Cd4TeSe3 [Pm-3m, No. 221] by r2SCAN => unit-cell volume 194.7 Å³, number of formula units Z 1
lanthanum platinum gold germanide (La2PtAuGe4) [Amm2, No. 38] by r2SCAN => volume of the unit cell 347.5 Å³, number of atoms in the cell 16, volume per atom 21.72 Å³